Sc5Re2C7 (Cmmm, no. 65) was studied in r2SCAN, where its N(EF) including spin-orbit coupling equals 0.18 per eV per atom.

In3Ga4Sn (Pmmn, no. 59) was studied in r2SCAN, where its N(EF) including spin-orbit coupling equals 0.44 per eV per atom.

SrIr3Ga2 (P6/mmm, no. 191) was studied in r2SCAN, where its N(EF) including spin-orbit coupling equals 0.69 per eV per atom.

Within r2SCAN+rVV10, Y8IrS3 (P6_3mc, no. 186) is found to have a N(EF) including spin-orbit coupling of 0.41 per eV per atom and a cohesive energy Ec including the spin-orbit interaction of 5.46 eV per atom.

Within r2SCAN, Ca3IrC4 (C2/m) is found to have a N(EF) including spin-orbit coupling of 0.24 per eV per atom and a cohesive energy Ec including the spin-orbit interaction of 5.67 eV per atom.

KLuAgTe3 (P21/m) was studied in r2SCAN+rVV10, where its N(EF) including spin-orbit coupling equals 0.34 per eV per atom.

Pd3In2Sb (Cmcm, no. 63) was studied in r2SCAN, where its N(EF) including spin-orbit coupling equals 0.43 per eV per atom.

Within r2SCAN+rVV10, SnSbTeSe2 (P21/m) is found to have a N(EF) including spin-orbit coupling of 0.33 per eV per atom.

Hf4NiGe (I422, no. 97) was studied in r2SCAN, where its N(EF) including spin-orbit coupling equals 1.20 per eV per atom.

Within r2SCAN, HfRuRhZn (Pmmm, no. 47) is found to have a N(EF) including spin-orbit coupling of 0.46 per eV per atom and a cohesive energy Ec including the spin-orbit interaction of 5.36 eV per atom.

Within r2SCAN, La6CoAu2 (P21/c) is found to have a N(EF) including spin-orbit coupling of 0.92 per eV per atom.

Within r2SCAN+rVV10, Ta2PdSe2S4 (C2/m, no. 12) is found to have a N(EF) including spin-orbit coupling of 0.16 per eV per atom.

TaZn2Ga4 (I4/mmm, no. 139) was studied in r2SCAN, where its N(EF) including spin-orbit coupling equals 0.34 per eV per atom.

Within r2SCAN, Ag2Cr3TaS8 (P222_1, no. 17) is found to have a N(EF) including spin-orbit coupling of 0.12 per eV per atom.

SrAu8Bi3 (R3m, no. 160) was studied in r2SCAN, where its N(EF) including spin-orbit coupling equals 0.31 per eV per atom.

Mg4HfIn7 (P-3m1) was studied in r2SCAN, where its N(EF) including spin-orbit coupling equals 0.46 per eV per atom.

AgTa2S4 (P-3m1, no. 164) was studied in r2SCAN+rVV10, where its N(EF) including spin-orbit coupling equals 0.32 per eV per atom.

Within r2SCAN, Pd6Sn2Sb (P-62m) is found to have a N(EF) including spin-orbit coupling of 0.22 per eV per atom.

Within r2SCAN, Ca2Rh4Sb3As (P-4m2, no. 115) is found to have a N(EF) including spin-orbit coupling of 0.55 per eV per atom.

RbPtUTe3 (Cmcm, no. 63) was studied in r2SCAN+rVV10, where its N(EF) including spin-orbit coupling equals 0.42 per eV per atom.

Within r2SCAN, Mg6Rh5Sn (Immm) is found to have a N(EF) including spin-orbit coupling of 0.25 per eV per atom.

Pt5AuZn2 (Pbam, no. 55) was studied in r2SCAN, where its N(EF) including spin-orbit coupling equals 0.82 per eV per atom.

Within r2SCAN, Ca2Ni3Sn2 (Pmma, no. 51) is found to have a N(EF) including spin-orbit coupling of 0.56 per eV per atom.

Ni5SnP (P4/mmm, no. 123) was studied in r2SCAN, where its N(EF) including spin-orbit coupling equals 0.61 per eV per atom.